- P-6m2 NbN(10-11) on Fm-3m Cu(111), fit 2: r2SCAN+rVV10 work of separation (WoS) 3.36 J/m2, shortest distance across the interface 2.57 Å, work function difference (NbN minus Cu) -1.20 eV
- Pbcn Mo2C(101) on Fm-3m VN(100): r2SCAN+rVV10 work of separation (WoS) 3.00 J/m2, shortest distance across the interface 1.99 Å, work function difference (Mo2C minus VN) 0.62 eV
- F-43m SiGe(110) on R-3m NaInS2(10-14): r2SCAN+rVV10 work of separation (WoS) 0.807 J/m2, shortest distance across the interface 2.24 Å, interface dipole Δ 1.92 eV
- I4/mmm In(101) on P-3m1 Ta2C(0001), fit 4: r2SCAN+rVV10 work of separation (WoS) 3.31 J/m2, shortest distance across the interface 2.93 Å, work function difference (In minus Ta2C) -1.07 eV
- Ti3AlC(110) [Pm-3m] with an YNi2(110) [Fd-3m] overlayer: r2SCAN+rVV10 work of separation (WoS) 4.30 J/m2, shortest distance across the interface 2.51 Å, work function difference (YNi2 minus Ti3AlC) 0.724 eV
- interface between Pt(111) and NiSi(111): r2SCAN+rVV10 (remark: this method failed its lab check) interfacial cleavage energy 4.12 J/m2, Wad (capped at 2γ_metal) 4.12 J/m2, contact angle (CA) 16 °
- V3Sn(100) [Pm-3n] with a NbN(100) [Fm-3m] overlayer: r2SCAN+rVV10 work of separation (WoS) 2.98 J/m2, shortest distance across the interface 2.01 Å, work function difference (NbN minus V3Sn) -0.814 eV
- bilayer YTe2Se: r2SCAN+rVV10 (remark: this method failed a lab check: work of separation) reversible work of separation per unit interface area 0.39 J/m2
- ZrS(001) [P4/nmm] with a Ta5N6(10-10) [P6_3/mcm] overlayer: r2SCAN+rVV10 work of separation (WoS) 2.42 J/m2, shortest distance across the interface 2.41 Å, work function difference (Ta5N6 minus ZrS) 0.62 eV
- Ba2Bi2O5(10-1) [P2_1/c] with an AgAlTe2(101) [I-42d] overlayer: r2SCAN+rVV10 work of separation (WoS) 0.53 J/m2, shortest distance across the interface 1.74 Å, interface dipole Δ 1.19 eV
- Mg(0001) [P6_3/mmc] with a Fe3Si(110) [Fm-3m] overlayer: r2SCAN+rVV10 work of separation (WoS) 2.48 J/m2, shortest distance across the interface 2.59 Å, work function difference (Fe3Si minus Mg) 0.946 eV
- TaN(11-20) [P-6m2] with a TiSi2(010) [Cmcm] overlayer: r2SCAN+rVV10 work of separation (WoS) 3.49 J/m2, shortest distance across the interface 1.99 Å, work function difference (TiSi2 minus TaN) -0.63 eV
- YPO4(100) [I4_1/amd] with a RbErO2(0001) [R-3m] overlayer: r2SCAN+rVV10 work of separation (WoS) 0.306 J/m2, shortest distance across the interface 3.13 Å, interface dipole Δ -0.646 eV
- Bi2O2Se(103) [I4/mmm] with a NdOCl(001) [P4/nmm] overlayer: r2SCAN+rVV10 work of separation (WoS) 0.515 J/m2, shortest distance across the interface 2.83 Å, interface dipole Δ 0.570 eV
- Al(110) [Fm-3m] with a Zr5Si3(10-10) [P6_3/mcm] overlayer: r2SCAN+rVV10 work of separation (WoS) 3.20 J/m2, shortest distance across the interface 2.53 Å, work function difference (Zr5Si3 minus Al) -0.68 eV
- CuAlS2(101) [I-42d] with a HfN(100) [Fm-3m] overlayer: r2SCAN+rVV10 (remark: this method failed a lab check: work of separation) work of separation (WoS) 1.43 J/m2